When Hf3Ti2Sn3 (P63/mcm) is calculated with DFT-r2SCAN (remark: metallic, and in good metals electrons carry most of the heat), the bulk over shear modulus is 2.11, the longitudinal sound speed is 4.49 km/s, the transverse sound speed is 2.42 km/s, the mean sound speed is 2.70 km/s, the Debye temperature is 294 K and the minimum lattice thermal conductivity is 0.70 W/(m K).